crystal & space group & system & theory & remark & result \\
\hline
ZrCu2Zn & #225 & (100) slab, a half-occupied layer of Cu termination above ZrZn & r2SCAN & - & work function 4.32 eV \\
CaYRh2 & #225 & - & HSE06 & - & density of states within about 0.2 eV of the Fermi level 0.293 states/eV per atom; mean Fermi velocity 9.133 10⁵ m/s \\
Si0.71875Ge0.25Sn0.03125/Si0.5Ge0.5 on Si0.5Ge0.5(001) & - & - & HSE06+SOC & - & electron barrier from the first layer into the second 0.165 eV; hole barrier from the first layer into the second -0.113 eV; calculated first layer's gap 0.917 eV; calculated second layer's gap 0.968 eV \\
RbBSe3 & #14 & vacancy on the B sublattice & r²SCAN+rVV10 with HSE06 band edges & further charges may be stable & unpaired electrons (charge +1) 0.00; unpaired electrons (charge 0) 1; unpaired electrons (charge -1) 0.00; unpaired electrons (charge -2) 1; unpaired electrons (charge -3) 0.00 \\
NaBa3Y3Si6O20 & #40 & - & r²SCAN shifted to the HSE06 gap & - & refractive index at long wavelengths 1.67; electronic permittivity 2.80; refractive index at 589 nm 1.69; birefringence at long wavelengths 0.009; birefringence at 589 nm 0.009; Abbe number 64 \\
TiMo2Ga & #123 & - & r2SCAN & - & density of states within about 0.2 eV of the Fermi level 0.488 states/eV per atom; Drude plasma energy (mean over directions) 5.397 eV; Drude plasma energy (in the basal plane) 5.802 eV; Drude plasma energy (along c) 4.478 eV; resistivity times mean free path, ρλ (mean over directions) 10.60 10⁻¹⁶ Ω m²; resistivity times mean free path, ρλ (in the basal plane) 9.901 10⁻¹⁶ Ω m² \\
Cd2MnNbO6 & #5 & - & PBEsol+DMFT & not the ground state & largest lasting moment of a d shell in the paramagnet 3.886 μB; largest instantaneous moment of a d shell 3.967 μB \\
CsK4CuSb2 & #166 & - & r²SCAN+rVV10 & - & energy above hull 10 meV/atom; cohesive energy 2.27 eV/atom; density 3.41 g/cm³; formation energy with spin-orbit coupling -0.497 eV/atom \\
gamma′-trinickel aluminide & #221 & +1.2% (110) biaxial strain & r2SCAN & - & lowest optical phonon at the zone centre (negative if imaginary) 210.2 cm⁻¹ \\
YCo3Al2 & P6/mmm & - & r2SCAN & - & field gradient Vzz (Al) -2.55 ×10²¹ V/m²; field gradient's asymmetry (Al) 0.00; quadrupole coupling size (Al) 9.05 MHz; highest NQR line (Al) 2.71 MHz \\
hexagonal MnSb (10-11) deposited on tetragonal BaS3 (100) & - & - & r²SCAN+rVV10 & this method failed a lab check: work of separation & work of separation 2.08 J/m² \\
Co6C9Te8 & #164 & - & r2SCAN & the magnetic order is undecided & largest atomic moment 1.32 μB; magnetisation 0.00 T; size of the spin polarisation at Fermi level 0.00 % \\
Zr8C4O & #115 & - & r2SCAN & - & shear modulus 106 GPa; Young's modulus 263 GPa; Poisson ratio 0.24; density 6.40 g/cm³; hydrostatic bulk modulus 166 GPa; universal anisotropy index 0.13 \\
chalcopyrite ZnSiSb2 & - & Tm dopant on a Zn site & HSE06 & 4f levels left out & transition level above valence band (+1/0) 0.87 eV; transition level above valence band (0/-1) 0.92 eV; transition level below conduction band (0/-1) 0.26 eV \\
Rb2Tl2SnCl6 & #12 & - & r²SCAN+rVV10 & - & formation energy -1.56 eV/atom \\
ErCoGe2 & #63 & - & r2SCAN & - & resistivity times mean free path along worst axis 40.7 ×10⁻¹⁶ Ω m² \\
Y12Fe6Zn & #204 & - & r2SCAN & - & net magnetic moment 0.46 μB/atom \\
NaNd2IrO6 & P21/c & - & r2SCAN & - & distance to the next valence band of its spin 0.00 eV \\
LaFeGa2 & #63 & - & r2SCAN & - & field gradient Vzz (Ga) 6.89 ×10²¹ V/m²; field gradient's asymmetry (Ga) 0.14; quadrupole coupling size (Ga) 28.5 MHz; highest NQR line (Ga) 14.3 MHz \\
Ni2AgIn & P4/mmm & - & SevenNet-l3i5 (machine-learned potential) & - & lowest optical phonon at the zone centre (negative if imaginary) 106.7 cm⁻¹ \\
Cu2ZnSiTeSe3 & #8 & - & r2SCAN & signs depend on the cell's orientation & piezoelectric stress coefficient (e11) -0.02 C/m²; piezoelectric stress coefficient (e12) -0.01 C/m²; piezoelectric stress coefficient (e13) -0.04 C/m²; piezoelectric stress coefficient (e15) -0.01 C/m²; piezoelectric stress coefficient (e24) 0.03 C/m²; piezoelectric stress coefficient (e26) -0.01 C/m² \\
BSe & R-3m & +0.8% biaxial strain in the (0001) plane & GW (G0W0@r²SCAN) & - & calculated band gap 2.81 eV \\
VSn2S6 & #148 & - & rVV10 & - & volume 21.8 Å³/atom \\
Rb2SrThSe4 & #10 & - & r²SCAN+rVV10 & - & formation energy -1.97 eV/atom \\
K2PbSe2O8 & #166 & -0.8% (11-20) biaxial strain & PBEsol & - & lowest optical phonon at the zone centre (negative if imaginary) -30.88 cm⁻¹; mean electronic relative permittivity 3.334; long-wavelength refractive index (mean over directions) 1.826 \\
LaAmN2 & #166 & - & r2SCAN & - & formation energy -1.37 eV/atom \\
Ni5SiSe2 & #139 & - & r²SCAN+rVV10 & - & nearest neighbours (Ni–Se) 2.32 Å; nearest neighbours (Ni–Ni) 2.43 Å; nearest neighbours (Ni–Si) 2.43 Å \\
RuPtAl2 & #123 & - & r2SCAN & - & formation energy -0.98 eV/atom \\
antifluorite Rh2As & - & - & r2SCAN & - & mean linear thermal expansion at 300 K 8.3 ppm/K; mean linear thermal expansion from 300 to 1000 K 8.9 ppm/K; fully quasi harmonic thermal expansion at 300 K 8.7 ppm/K; electrons part of thermal expansion 0.1 ppm/K; mean Gruneisen parameter at 300 K 2.03; thermal pressure at 300 K 5.1 MPa/K \\
MoCrP2 & #187 & - & r2SCAN & - & shear modulus 108 GPa; Young's modulus 234 GPa \\
C30H30N2O16Y2 & P-1 & - & r²SCAN+rVV10 & - & electron density of states mass 13 m_e; effective density of conduction states at 300 K 1.1e+21 per cm³; distance to the next conduction band 0.15 eV; hole mass 17 m_e; hole density of states mass 12 m_e; effective density of valence states at 300 K 1e+21 per cm³ \\
Pd5Ge & #12 & - & r2SCAN & - & formation energy -0.31 eV/atom \\